Crystal & Space group & Method & Result \\
\hline
Tl2Sn2Se3 & C2/m & r2SCAN+rVV10 & interband onset 0.90 eV; sunlight absorbed by an opaque piece 52 %; daylight through a 10 nm film 17 %; width of hyperbolic range 0.00 eV; mean interband ε2 from 800 to 2500 nm 3.1 \\
AlRuTaV & #216 & r2SCAN & interband onset 1.25 eV; sunlight absorbed by an opaque piece 48 %; daylight through a 10 nm film 15 %; mean interband ε2 from 800 to 2500 nm 1.9 \\
NbRhZn$_2$ & #216 & r2SCAN & interband onset 0.58 eV; plasmonic quality −ε1/ε2 at 633 nm 0.09; sunlight absorbed by an opaque piece 40 %; daylight through a 10 nm film 12 %; mean interband ε2 from 800 to 2500 nm 16 \\
AgSb$_2$Sr$_2$ & #12 & r2SCAN+rVV10 & interband onset 0.83 eV; sunlight absorbed by an opaque piece 60 %; daylight through a 10 nm film 26 %; width of hyperbolic range 0.00 eV; mean interband ε2 from 800 to 2500 nm 3.4 \\
WMoTeSeS2 & P3m1 & r2SCAN+rVV10 & interband onset 0.98 eV; sunlight absorbed by an opaque piece 60 %; daylight through a 10 nm film 30 %; width of hyperbolic range 0.00 eV; mean interband ε2 from 800 to 2500 nm 1.4 \\